Computed values

crystal; space group; system; functional; remark; result
trigonal Mo2Se3S; P3m1; -; r2SCAN; -; "Frohlich mass (hole) 0.92 m_e; Frohlich mass (electron) 1.0 m_e"
tetragonal Mg2HfPd3; P4/mmm; -; r2SCAN; -; volume 16.8 Å³ per atom
orthorhombic ZnGaPS; Pmn21; -; HSE06; -; formation energy -0.72 eV per atom
tetragonal Cs2GeCl2At2; I4/mmm; -; PBEsol; -; "elastic constant C13 4.84 GPa; elastic constant C33 27.95 GPa; elastic constant C44 1.91 GPa; Poisson's ratio (Hill average) 0.326"
Al3Sc(111) on AlF3(11−20) (rhombohedral trifluoride structure); -; -; r²SCAN+rVV10 with HSE06 band edges; -; electron barrier 1.83 eV
VCo9Al2; P4/mmm; -; r²SCAN + spin-orbit coupling; -; spin magnetisation 0.96 T
tetragonal VIr3In2 (101); P4/mmm; 11.2 Å film; r2SCAN; doubtful: it includes the strain energy of another functional's geometry; surface energy 1.85 J/m²
hexagonal CsY2TlSe4; P-6m2; +1% uniaxial strain along [0001], other dimensions held; optB88-vdW; -; calculated band gap 1.63 eV
cubic Mg6TiO8; Fm-3m; -; HSE06; -; formation energy -2.87 eV per atom
junction between AlxGa1−xSb (x = 0.3125) and AlxGa1−xSb (x = 0.75) on InAs(001); -; -; HSE06 + spin-orbit coupling; -; "electron barrier from the first layer into the second 0.122 eV; hole barrier from the first layer into the second 0.195 eV; calculated first layer's gap 0.996 eV; calculated second layer's gap 1.313 eV"
P2H; C2/m; -; r²SCAN+rVV10 shifted to the HSE06 gap; -; "refractive index at 589 nm (at 10° from c) 2.46; refractive index at 589 nm (at 25° from a) 2.95; refractive index at 589 nm (along b) 3.05"
tetragonal SrAuCuSi2; I-4m2; +1.6% uniaxial strain along [001]; r2SCAN; -; lowest optical phonon at the zone centre (negative if imaginary) 73.91 cm⁻¹
tetragonal AlAsO4; I-4; at 600 K; r2SCAN; -; median speed (heat carriers) 3.4 km/s
monoclinic Na3Cr2P3S12; P21/c; -; r2SCAN; -; mean electron effective mass 13.00 electron masses
orthorhombic TaZrCN; Pmm2; -; r²SCAN+D3(BJ)-ATM+SOC; -; calculated band gap 0.00 eV
hexagonal LaPd2; P6/mmm; -; r2SCAN; -; "field gradient Vzz (La) -0.47 ×10²¹ V/m²; field gradient's asymmetry (La) 0.00; quadrupole coupling size (La) 2.35 MHz; highest NQR line (La) 0.503 MHz; field gradient Vzz (Pd) 8.17 ×10²¹ V/m²; field gradient's asymmetry (Pd) 0.00"
tetragonal VPdAl2; P4/mmm; -; PET-MAD-S 1.6 (machine-learned potential); -; "elastic constant C44 105.8 GPa; Poisson's ratio (Hill average) 0.297; longitudinal speed of sound in a polycrystal 6.242 km/s; transverse speed of sound in a polycrystal 3.355 km/s; elastic Debye temperature 460.6 K"
monoclinic Ca3Pd7Ge4; C2/m; -; r2SCAN; -; "unscreened plasma energy of free electrons 3.14 eV; least unscreened plasma energy over polarisations 2.78 eV; lowest plasmon 13.18 eV; plasmonic quality −ε1/ε2 at 633 nm 0.30; sunlight absorbed by an opaque piece 40 %; daylight through a 10 nm film 30 %"
tetragonal KGa3; I-4m2; at 300 K; r2SCAN; -; "lattice thermal conductivity 1.3 W/(m K); isotopically pure lattice thermal conductivity 1.3 W/(m K); lattice thermal conductivity in 100 nm grains 1.0 W/(m K); lattice thermal diffusivity 0.79 mm²/s; isochoric heat capacity 1.67 MJ/(m³ K); heat capacity weighted anharmonic linewidth percent of frequency 2.9"
hexagonal Sc4C2SbTe (11-20); P-6m2; 5.2 Å film; r2SCAN; -; surface energy 1.35 J/m²
orthorhombic Sr3GeSe4; Pmn21; -; r²SCAN and r²SCAN+rVV10; -; "electronic permittivity 5.82; ionic permittivity 30.6; refractive index 2.41; birefringence 0.100; reflectance below the gap 0.171; electronic polarisability 34.6 Å³ per formula unit"
monoclinic Sn3GeTe4; Cm; -; r²SCAN+rVV10; -; formation energy -0.21 eV per atom
C17H10BrNO4; P21; -; r²SCAN+rVV10 shifted to the HSE06 gap; -; "refractive index at 589 nm (at 26° from a) 1.82; refractive index at 589 nm (along b) 1.88; refractive index at 589 nm (at 29° from c) 1.98"
MgF2; Pbcn; -; r2SCAN; -; distance to the next valence band 0.00 eV
trigonal Pt3Se4Te2; P3m1; at 1 GPa; MN15-L; -; density of states within about 0.2 eV of the Fermi level 0.294 states/eV per atom
monoclinic NdTm3S6; P21/m; -; r2SCAN; -; "highest phonon frequency 355 cm-1; highest longitudinal phonon frequency at gamma 355 cm-1; mean phonon frequency 187 cm-1; Debye temperature of the mean phonon frequency 358 K; widest phonon gap 10 cm-1; zero point energy 34.7 meV/atom"
CuOsCl6; C2/m; -; HSE06; -; calculated least direct gap 1.76 eV
Y2Mg3P4; P21/c; -; r²SCAN+rVV10; -; "density 3.30 g/cm³; energy above competing phases 38 meV/atom; cohesive energy 4.40 eV/atom"
monoclinic AgMg2Ga2NOF12; Cm; -; r2SCAN; -; bulk modulus 58 GPa
monoclinic Ta8Nb2Pd; C2/m; -; r2SCAN; -; "elastic constant (C44) 63.1 GPa; elastic constant (C55) 58.0 GPa; elastic constant (C66) 61.0 GPa; elastic constant (C15) -0.3 GPa; elastic constant (C25) 3.0 GPa; elastic constant (C35) 0.4 GPa"
TiTcPtAl; F-43m; -; r2SCAN; -; mean electron effective mass 0.45 electron masses
orthorhombic Si2H2S3; Pnma; P_S center; r²SCAN+rVV10, against HSE06's band edges; -; "defect's donor level, below the conduction-band bottom 2.81 eV; defect's acceptor level, above the valence-band top 2.16 eV; defect's deepest level, from the nearer band edge 2.16 eV; peak energy of the acceptor's emission 1.63 eV; defect's classical barrier to capture 1.10 eV"